hybrid DFT (HSE06) gives tetragonal YPO4 in I41/amd a unit cell volume (Z = 4) of 240.5 Å³.
DFT (r2SCAN) predicts that rhombohedral SrCo12B6 in R-3m has a unit cell volume (hexagonal axes) of 571.1 Å³ and a number of formula units Z of 3.
DFT (r2SCAN) predicts that tetragonal NaLaPb2O6 in P4/mmm has a unit cell volume (Z = 1) of 149.9 Å³ and a volume per atom of 14.99 Å³.
DFT (r2SCAN) gives Sc3NbN4 in P-3m1 a unit cell volume (8 atoms) of 89.28 Å³ and a volume per atom of 11.16 Å³.
SOGGA gives Cs2K2ZnSb2 in R-3m a unit-cell volume (hexagonal axes, 21 atoms) of 948.5 Å³ and a volume per atom of 45.17 Å³.
hybrid DFT (HSE06) gives cubic CsNa2As in Fm-3m a cell volume V (16 atoms) of 461.0 Å³.
MACE-MPA-0 (machine-learned potential) gives trigonal YCu2InO4 in P-3m1 a unit-cell volume of 122.0 Å³ and a number of formula units Z of 1.
PET-MAD-S 1.6 (machine-learned potential) predicts that Si-III has a unit cell volume (16 atoms) of 293.7 Å³.
DFT (r2SCAN) gives rhombohedral Y2Co3Al in R-3m a unit cell volume (hexagonal axes) of 302.6 Å³, a number of atoms in the cell of 18 and a volume per atom of 16.81 Å³.
DFT (r2SCAN) predicts that Y2Ni2Zn3 in C2/m has a cell volume of 239.5 Å³ and a number of atoms in the cell of 14.
hybrid DFT (HSE06) predicts that rhombohedral CaCdBr2 in R-3m has a unit cell volume (hexagonal axes, 12 atoms) of 557.7 Å³ and a volume per atom of 46.48 Å³.
DFT (r2SCAN) gives tetragonal Pt8Ga in I4/mmm a conventional cell volume of 272.2 Å³, a number of formula units Z of 2 and a volume per atom of 15.12 Å³.
r²SCAN+rVV10 predicts that cubic Ba3BiI3 in I4132 has a volume of the unit cell of 2780 Å³ and a number of atoms in the cell of 56.
DFT (PBE) predicts that monoclinic NiCr2O7 in P21 has a volume of the conventional unit cell (Z = 2) of 307.0 Å³.
DFT (PBEsol) predicts that KNa2N9 in C2/m has a unit cell volume (Z = 2) of 387.9 Å³ and a volume per atom of 16.16 Å³.
r²SCAN+rVV10 predicts that TiSiO4 in F-43m has a unit cell volume (24 atoms) of 489.8 Å³.
TM gives tetragonal Ta2W2Mo in I4mm a unit cell volume of 164.8 Å³ and a number of atoms in the cell of 10.
DFT (PBE) gives rhombohedral NiPt in R-3m a conventional cell volume (hexagonal axes, Z = 3) of 81.39 Å³ and a volume per atom of 13.57 Å³.
DFT (r2SCAN) gives Ag5Cu in Amm2 a unit-cell volume (12 atoms) of 197.1 Å³.
DFT (r2SCAN) predicts that monoclinic Fe6Ga2Al in C2/m has a unit cell volume of 450.0 Å³, a number of formula units Z of 4 and a volume per atom of 12.50 Å³.
DFT-LDA gives tetragonal Ni2AuPb in P4/mmm a unit cell volume (4 atoms) of 58.47 Å³.
r²SCAN+U gives monoclinic ZnCrF4 in P21/c a cell volume V (12 atoms) of 146.2 Å³.
HISS+SOC predicts that orthorhombic MgSc2Hf in Cmmm has a unit-cell volume (8 atoms) of 189.9 Å³.
DFT (PBE) gives rhombohedral InAl6Sb7 in R3m a cell volume V (hexagonal axes) of 1306 Å³ and a number of formula units Z of 3.
HSEsol predicts that tetragonal Zr2TaCu3 in P4/mmm has a volume of the unit cell (Z = 1) of 96.60 Å³ and a volume per atom of 16.10 Å³.
MACE-MPA-0 (machine-learned potential) gives tetragonal MnGa3 in P42/mnm a conventional cell volume (16 atoms) of 267.3 Å³.
DFT (PBEsol) predicts that cubic Sr3La in Pm-3m has a volume of the unit cell (4 atoms) of 185.9 Å³.
DFT (r2SCAN) gives ZnIn2PbAs4 in I-42m a volume of the conventional unit cell of 439.5 Å³ and a number of atoms in the cell of 16.
r²SCAN+U predicts that monoclinic Cu2NiO3 in C2/m has a unit cell volume of 116.8 Å³, a number of atoms in the cell of 12 and a volume per atom of 9.730 Å³.
PET-OMat-S (machine-learned potential) predicts that trigonal PtBi2 in P31m has a volume of the conventional unit cell (9 atoms) of 246.2 Å³.
PET-OMat-S (machine-learned potential) gives orthorhombic LaNi2Si in Pmmn a unit cell volume (Z = 2) of 140.5 Å³.
DFT (r2SCAN) predicts that tetragonal NiCuZn in P4mm has a unit cell volume (Z = 4) of 139.0 Å³.